Simulation summary

| formula | space group | case | theory | remark | result |
|---|---|---|---|---|---|
| AgMnTe2 | P1 | - | r²SCAN+rVV10 | - | net magnetic moment 0.0 μB per atom |
| BiCrF5 | C2/c, No. 15 | - | r²SCAN+U | - | density 5.13 g/cm³ |
| BiSn | P6_3/mmc, No. 194 | - | r²SCAN+rVV10 | - | density 7.31 g/cm³; energy above competing phases 68 meV/atom; cohesive energy 2.94 eV/atom; states at Fermi level 0.13 per eV per atom |
| Ga3PdRu2 | Cmmm, No. 65 | - | r2SCAN | - | plasma frequency 4.73 eV; rms Fermi velocity 7.69 ×10⁵ m/s; resistivity times mean free path 17.3 ×10⁻¹⁶ Ω m²; lowest plasma frequency 4.02 eV; highest plasma frequency 5.29 eV; resistivity times mean free path along best axis 14.2 ×10⁻¹⁶ Ω m² |
| La5Zn2Ga5 | C2/m | - | r2SCAN | - | unscreened plasma energy of free electrons 2.45 eV; least unscreened plasma energy over polarisations 2.10 eV; lowest plasmon 12.59 eV; plasmonic quality −ε1/ε2 at 633 nm 0.01; sunlight absorbed by an opaque piece 42 %; daylight through a 10 nm film 25 % |
| Cu2InPd | P4/mmm, No. 123 | - | PBEsol | - | elastic Debye temperature 298.7 K |
| Ca2CuNi2 | Immm, No. 71 | (001) slab, spin-paired calculation | r2SCAN | - | surface energy 0.8 J/m² |
| Au2LaPd | R3m, No. 160 | - | HSE06 | - | lowest optical phonon at the zone centre (negative if imaginary) 33.63 cm⁻¹ |
| magnesium hafnate | Cmcm, No. 63 | - | PBEsol | - | volume 11 Å³ per atom |
| 2H β-copper(I) thiocyanate | - | F atom occupying a S lattice site (FS) | r²SCAN with HSE06 band edges | further charges may be stable | unpaired electrons (charge 0) 1; unpaired electrons (charge -1) 0.00 |
| Ba2V3F12 | P-1 | - | r²SCAN+U | - | hole mass (at 12° from [1−11]) 22 m_e; hole mass (at 15° from [111]) 50 m_e |
| CeLi3Pu2Se6 | C2/m, No. 12 | - | r²SCAN shifted to the HSE06 gap | - | refractive index at 589 nm (nearly perpendicular to the ab plane) 2.30; refractive index at 589 nm (along b) 2.50; refractive index at 589 nm (at 6° from a) 2.50 |
| La2MnO6 | C2/c | - | r²SCAN+U | - | energy above hull 87 meV/atom; density 5.57 g/cm³ |
| O4TaTi | I4_1md, No. 109 | - | r²SCAN+U | - | gap slope with pressure -18.4 meV/GPa; theoretical gap slope with log volume 4.14 eV; theoretical least direct gap slope with log volume 4.08 eV; log moment slope with log volume 0.28; hydrostatic bulk modulus 225 GPa |
| BiCa2NSr | P4/mmm, No. 123 | Gd atom occupying a Ca lattice site (GdCa) | HSE06 | 4f levels left out | transition level above valence band (+1/0) 0.83 eV; transition level below conduction band (+1/0) 0.00 eV |
| GaGeNb | Cmcm, No. 63 | - | r2SCAN | - | states at the Fermi level per eV per atom of its element (Nb 4d) 0.58; states at the Fermi level per eV per atom of its element (Ga 4s) 0.004; states at the Fermi level per eV per atom of its element (Ga 4p) 0.074; states at the Fermi level per eV per atom of its element (Ge 4s) 0.007; states at the Fermi level per eV per atom of its element (Ge 4p) 0.047 |
| Ga2Ge2O7 | C2/m, No. 12 | - | r2SCAN | - | electrons per atom (filled shells, Ge 4p) 0.9; band centre from the valence band top (filled shells, Ge 4p) -4.11 eV; electrons per atom (filled shells, O 2p) 5.0; band centre from the valence band top (filled shells, O 2p) -2.38 eV |
| silver metaborate | C2/m, No. 12 | - | HSE06 | - | theoretical band gap 3.2 eV |
| Ni2ThZn | R-3m, No. 166 | - | r2SCAN | - | interband ε2 (0.5 eV) 71; interband ε2 (0.75 eV) 40; interband ε2 (1 eV) 36; interband ε2 (1.25 eV) 29; interband ε2 (1.5 eV) 28; interband ε2 (2 eV) 24 |
| Ru2Sm | P6_3/mmc, No. 194 | - | r2SCAN | - | mean interband ε2 from 800 to 2500 nm 59 |
| Cs2GaLiP2 | Ibam, No. 72 | - | r²SCAN+rVV10 | - | field gradient Vzz (Cs) -2.91 ×10²¹ V/m²; field gradient's asymmetry (Cs) 0.01; quadrupole coupling size (Cs) 0.241 MHz; highest NQR line (Cs) 0.052 MHz; field gradient Vzz (Li) 0.147 ×10²¹ V/m²; field gradient's asymmetry (Li) 0.30 |
| Mn3NbO24P6 | R3, No. 146 | - | r2SCAN | - | net magnetic moment 0.1 μB per atom |
| cubic CaGeO3 perovskite | Pm-3m | - | HSE06 | - | lowest optical phonon at the zone centre (negative if imaginary) 128.8 cm⁻¹ |
| Be2MgO3 | Cmc2_1, No. 36 | - | r2SCAN | - | volume 8 Å³ per atom |